La4Ru4SnGeSi2 [I4mm] by optB88-vdW (remark: doubtful: it includes the strain energy of another functional's geometry) => ΔE_mix vs. P4mm La2Ru2GeSi and P4mm La2Ru2SnSi 8.303 meV/atom